Calculated properties

We ran r²SCAN on a dilute Cu solute in W3MoC4 (P-6m2) and found that its enthalpy of dissolution per Cu atom is 4.11 eV, its solution enthalpy ΔH_sol of Cu at the solid solubility limit is 4.11 eV, its ΔV per Cu atom is -0.7 Å^3 and its heat of solution at saturation minus that from the element is 0.00 eV.